First-principles data

formula, space group, theory, remark, result
S3Se5Ta4, Pm, PBE+D3(BJ), -, volume of the unit cell 247.4 Å³; number of formula units Z 1
SrMgLa2 intermetallic, Pmm2, HSEsol, -, volume of the unit cell 145.3 Å³; number of formula units Z 1
Zr2Ti2Co, C2/m, r2SCAN, -, volume of the unit cell (Z = 4) 365.4 Å³
CoInRu4 intermetallic, Pm, MACE-MPA-0 (machine-learned potential), -, volume of the unit cell (Z = 1) 86.74 Å³; volume per atom 14.46 Å³
LaIn2Al intermetallic, P4/mmm, HSE12s, -, volume of the unit cell 101.6 Å³; number of atoms in the cell 4; volume per atom 25.41 Å³
NbCd3, Pm-3m, r2SCAN, -, volume of the unit cell (4 atoms) 78.31 Å³
Sn4GeC3, P-43m, PET-OMAD-S (machine-learned potential), -, volume of the unit cell 149.8 Å³; number of formula units Z 1
Ta3NbRu2 intermetallic, Pm, PBEsol, -, volume of the unit cell 97.24 Å³; number of formula units Z 1
Fe3CoPdNi intermetallic, Cm, SevenNet-l3i5 (machine-learned potential), -, volume of the unit cell (12 atoms) 147.1 Å³; volume per atom 12.26 Å³
CFO3Tl3, P63/m, r2SCAN+rVV10, -, volume of the unit cell (16 atoms) 282.2 Å³
strontium platinum titanium oxide (Sr2PtTiO6), I4/m, HSE06, -, volume of the unit cell (20 atoms) 239.2 Å³
calcium lead oxide (Ca2PbO4), Pbam, r2SCAN, -, volume of the unit cell (Z = 2) 194.7 Å³
Cd2SSe, Pmn21, PBE, -, volume of the unit cell 223.1 Å³; number of formula units Z 2; volume per atom 27.88 Å³
LuCu2Ga intermetallic, P63/mmc, r2SCAN, -, volume of the unit cell (8 atoms) 129.7 Å³; volume per atom 16.21 Å³
cobalt indium tin antimonide (Co4InSn2Sb), I4/mmm, HSE06, -, volume of the unit cell 268.2 Å³; number of atoms in the cell 16
B1 CsH, -, PBEsol, -, volume of the unit cell 243.9 Å³; number of formula units Z 4
Bi2Se3S, Cm, rVV10, -, volume of the unit cell 673.0 Å³; number of formula units Z 4
magnesium bismuth telluride (Mg5Bi2Te2), I-42d, r2SCAN+rVV10, -, volume of the unit cell 4602 Å³; number of formula units Z 16; volume per atom 31.96 Å³
MoIr3Co2 intermetallic, P-6m2, r2SCAN, -, volume of the unit cell (Z = 1) 81.40 Å³
Ag2GeHgSe4, I-42m, HSE12, -, volume of the unit cell (Z = 2) 426.0 Å³; volume per atom 26.63 Å³
BiInO3, Pnma, r2SCAN, -, volume of the unit cell (Z = 4) 274.8 Å³
ZrMn2 intermetallic, Fd-3m, PBEsol, -, volume of the unit cell (Z = 8) 332.1 Å³
lanthanum iron germanide (LaFeGe), I41md, HSE06, not the ground state, volume of the unit cell (Z = 4) 282.1 Å³
Mn2AlC2, Cmmm, PBE, -, volume of the unit cell 90.80 Å³; number of atoms in the cell 10
AlGa2Ir3Rh3Sc3, Imm2, BEEF-vdW, -, volume of the unit cell (Z = 2) 368.3 Å³
SbInSe2, Cm, BEEF-vdW, -, volume of the unit cell (Z = 2) 243.1 Å³
gallium aluminum arsenide (Ga2AlAs3), Cm, GFN1-xTB (tight binding), -, volume of the unit cell (Z = 4) 556.9 Å³
indium gallium oxide (InGa3O6), Cm, LDA, -, volume of the unit cell (20 atoms) 224.9 Å³
O4SiSn, Ima2, MACE-MPA-0+D3(BJ) (machine-learned potential), -, volume of the unit cell (24 atoms) 567.8 Å³; volume per atom 23.66 Å³
Cu7Ge7Li22Te4, R3m, r2SCAN+rVV10, -, "volume of the unit cell (hexagonal axes, 120 atoms) 1862 Å³"
Mg3ZnS3Te, R3m, r2SCAN, -, volume of the unit cell (hexagonal axes) 582.1 Å³; number of atoms in the cell 24
CePt4 intermetallic, I4/mmm, r2SCAN, -, volume of the unit cell 184.4 Å³; number of formula units Z 2